Crystal & Space group & Theory & Result \\
\hline
GePdSb & Pbca & DFT (r2SCAN) & volume of the conventional unit cell (Z = 8) 488.2 Å³ \\
AlGa$_2$N$_2$P & Imm2 & DFT (r2SCAN) & unit cell volume 165.3 Å³; number of atoms in the cell 12 \\
lithium aluminum tantalum oxide (Li$_4$AlTaO$_6$) & Amm2 & PET-MAD-S 1.6 (machine-learned potential) & unit cell volume (Z = 2) 252.1 Å³; volume per atom 10.51 Å³ \\
CrMnO$_8$Sb$_2$ & Cmmm & DFT (r2SCAN) & unit cell volume 264.4 Å³; number of atoms in the cell 24 \\
ordered Na$_{0.5}$Li$_{0.5}$BeSb & P4mm & DFT (r2SCAN) & unit cell volume (6 atoms) 120.5 Å³; volume per atom 20.09 Å³ \\
orthorhombic tridymite (SiO2) & C2221 & SevenNet-0 (machine-learned potential) & unit cell volume (24 atoms) 377.7 Å³ \\
Mg$_2$N$_4$SiSn & Aem2 & DFT-PBEsol & unit cell volume 392.2 Å³; number of formula units Z 4; volume per atom 12.26 Å³ \\
tin germanide (SnGe) & P6$_3$mc & DFT (r2SCAN) & unit-cell volume 230.0 Å³; number of formula units Z 4; volume per atom 28.75 Å³ \\